DFT results

At the r2SCAN meta-GGA level, Cu4Au2Ga (Cmmm) shows a resistivity × MFP, worst axis of 13.4 ×10⁻¹⁶ Ω m².
At the r2SCAN meta-GGA level, AgBS2 (R3c) shows a high-frequency dielectric constant of 5.10, a lattice contribution to the permittivity ε_latt of 1.48, a refractive index (RI) of 2.26, an optical anisotropy Δn of 0.375, a sub-bandgap reflectance of 0.149 and an electronic polarizability volume of 11.7 Å³ per formula unit.